First-principles data

formula, space group, functional, result
Heusler Co2HfAl, -, DFT-r2SCAN, unit-cell volume (16 atoms) 219.2 Å³
Ta3TiNb10Pd2, No. 47, DFT-r2SCAN, unit cell volume (16 atoms) 278.6 Å³; volume per atom 17.41 Å³
YAuSi, Cmc21, DFT-PBEsol, volume of the conventional unit cell 238.4 Å³; number of formula units Z 4
Ag2HfTeO6, No. 146, SevenNet-l3i5 (machine-learned potential), unit cell volume (hexagonal axes) 434.0 Å³; number of formula units Z 3
CuGe2As3, Cc, DFT-r2SCAN, volume of the conventional unit cell 527.2 Å³; number of atoms in the cell 24
scheelite SrWO4, I41/a, DFT-r2SCAN, unit-cell volume 352.0 Å³; number of atoms in the cell 24
manganese (Mn), No. 225, revPBE, unit cell volume (4 atoms) 43.91 Å³
La3YS6, P3m1, MACE-MPA-0 (machine-learned potential), volume of the conventional unit cell 261.9 Å³; number of formula units Z 1; volume per atom 26.19 Å³